At the r2SCAN+rVV10 level, LaNpS$_4$Tl$_2$ (P2/m) shows a unit cell volume (8 atoms) of 224.2 Å³.

According to SevenNet-l3i5 (machine-learned potential), LiOSSb (R3m) has a unit cell volume (hexagonal axes, Z = 3) of 197.8 Å³.

At the MS2 level, molybdenum diphosphide (P6/mmm) shows a unit cell volume of 41.30 Å³, a number of atoms in the cell of 3 and a volume per atom of 13.77 Å³.

At the PET-OMat-S (machine-learned potential) level, η-AuSn$_4$ (Ccce) shows a unit cell volume (20 atoms) of 528.8 Å³ and a volume per atom of 26.44 Å³.

At the DFT-PBEsol level, LaNaO$_6$Zr$_2$ (Imm2) shows a unit cell volume of 266.9 Å³ and a number of formula units Z of 2.

At the rev-vdW-DF2 level, Re$_2$SeTe$_3$ (P3m1) shows a unit cell volume of 146.6 Å³ and a number of formula units Z of 1.

According to DFT-HSE06, LaNaO$_6$SbSc (Pc) has a unit cell volume (20 atoms) of 250.8 Å³.

At the DFT-r2SCAN level, B1 lanthanum mononitride shows a unit cell volume of 149.4 Å³ and a number of atoms in the cell of 8.